Simulation summary

Calculations on Y2Pd2Pb (P4/mbm) with DFT-r2SCAN yield a unit cell volume (Z = 2) of 225.1 Å³ and a volume per atom of 22.51 Å³.
With BEEF-vdW, we obtain for Zr3P (I-4) a cell volume (Z = 8) of 634.1 Å³.
With DFT-r2SCAN, we obtain for NbRu3P2 (Pmc21) a unit cell volume of 163.6 Å³ and a number of formula units Z of 2.
With r2SCAN+rVV10, we obtain for La2SnSi2 (P4/mbm) a volume of the conventional unit cell of 253.5 Å³ and a number of atoms in the cell of 10.